First-principles data

Crystal	Space group	Theory	Remark	Result
SbPS	P1, #1	r2SCAN and r2SCAN+rVV10	-	maximum polar-mode LO frequency ωLO 460 cm⁻¹
Tb3Si2S8I	C2/c, #15	HSE06	4f levels left out	calculated Eg^dir 3.39 eV; calculated SOC-corrected band gap 3.29 eV; calculated Eg^dir (with SOC) 3.29 eV